When PdCo3 [P63/mmc] is calculated with r²SCAN + SOC, the magnetocrystalline anisotropy coefficient is -2.16 MJ/m³, the magneto-crystalline anisotropy energy E_MCA is -0.21 meV per magnetic atom and the magnetization due to electron spin is 1.45 T.
When CuPd9Mn2 [P4/mmm] is calculated with r²SCAN + SOC, the magnetocrystalline anisotropy coefficient is -0.38 MJ/m³.
When NiMnSnTe3 [Cmcm] is calculated with r²SCAN + SOC, the magnetocrystalline anisotropy coefficient is 0.73 MJ/m³, the magneto-crystalline anisotropy energy E_MCA is 0.67 meV per magnetic atom, the anisotropy field is 6.2 T, the magnetic hardness parameter √(K/(μ₀M_s²)) is 3.22, the theoretical (BH)_max is 18 kJ/m³ and the magnetization due to electron spin is 0.30 T.
When MnNa2Br2Cl2 [Cmmm] is calculated with r²SCAN + SOC, the magnetocrystalline anisotropy coefficient is 0.12 MJ/m³ and the magneto-crystalline anisotropy energy E_MCA is 0.13 meV per magnetic atom.
When Cu2Pd9Co [P4/mmm] is calculated with r²SCAN + SOC, the magnetocrystalline anisotropy coefficient is 0.38 MJ/m³, the magneto-crystalline anisotropy energy E_MCA is 0.40 meV per magnetic atom, the anisotropy field is 3.3 T, the magnetic hardness parameter √(K/(μ₀M_s²)) is 2.39, the theoretical (BH)_max is 16 kJ/m³ and the magnetization due to electron spin is 0.29 T.
When CrTa3B8 [P6/mmm] is calculated with r²SCAN + SOC, the magnetocrystalline anisotropy coefficient is -0.41 MJ/m³ and the magneto-crystalline anisotropy energy E_MCA is -0.27 meV per magnetic atom.
We ran r²SCAN + SOC on G-phase Ni16V6Si7 and found that its magnetocrystalline anisotropy coefficient is -0.13 MJ/m³, its magneto-crystalline anisotropy energy E_MCA is -0.045 meV per magnetic atom and its magnetization due to electron spin is 0.12 T.
When Na4Y3CrS8 [R-3m] is calculated with r²SCAN + SOC, the magnetocrystalline anisotropy coefficient is 0.011 MJ/m³ and the magneto-crystalline anisotropy energy E_MCA is 0.024 meV per magnetic atom.
We ran r²SCAN + SOC on Cr4Mo3V [Pmmm] and found that its magnetocrystalline anisotropy coefficient is 0.035 MJ/m³, its magneto-crystalline anisotropy energy E_MCA is 0.0047 meV per magnetic atom and its magnetization due to electron spin is 0.11 T.
We ran r²SCAN + SOC on Sn3AlV12 [Pmmm] and found that its magnetocrystalline anisotropy coefficient is 0.052 MJ/m³ and its magneto-crystalline anisotropy energy E_MCA is 0.0066 meV per magnetic atom.
We ran r²SCAN + SOC on GaRuCo2Sc4 [R-3m] and found that its magnetocrystalline anisotropy coefficient is 0.13 MJ/m³ and its magneto-crystalline anisotropy energy E_MCA is 0.056 meV per magnetic atom.
We ran r²SCAN + SOC on GaFeRu2 [Fm-3m] and found that its magnetocrystalline anisotropy coefficient is 3.82 MJ/m³ and its magneto-crystalline anisotropy energy E_MCA is 1.3 meV per magnetic atom.
We ran r²SCAN + SOC on Mn2SrRb3F9 [P-3m1] and found that its magnetocrystalline anisotropy coefficient is -0.022 MJ/m³ and its magneto-crystalline anisotropy energy E_MCA is -0.017 meV per magnetic atom.
We ran r²SCAN + SOC on Hf2Co7 [Fmmm] and found that its magnetocrystalline anisotropy coefficient is 2.23 MJ/m³, its magneto-crystalline anisotropy energy E_MCA is 0.23 meV per magnetic atom, its anisotropy field is 5.7 T, its magnetic hardness parameter √(K/(μ₀M_s²)) is 1.71, its theoretical (BH)_max is 191 kJ/m³ and its magnetization due to electron spin is 0.98 T.
We ran r²SCAN + SOC on MnYRbTe3 [Cmcm] and found that its magnetocrystalline anisotropy coefficient is 0.12 MJ/m³ and its magneto-crystalline anisotropy energy E_MCA is 0.16 meV per magnetic atom.
When WFe2Si [P4/mmm] is calculated with r²SCAN + SOC, the magnetocrystalline anisotropy coefficient is 7.36 MJ/m³ and the magneto-crystalline anisotropy energy E_MCA is 1.1 meV per magnetic atom.
When Fe2MoGe3 [Pmc21] is calculated with r²SCAN + SOC, the magnetocrystalline anisotropy coefficient is 0.19 MJ/m³, the magneto-crystalline anisotropy energy E_MCA is 0.053 meV per magnetic atom, the anisotropy field is 0.84 T, the magnetic hardness parameter √(K/(μ₀M_s²)) is 0.85, the theoretical (BH)_max is 67 kJ/m³ and the magnetization due to electron spin is 0.58 T.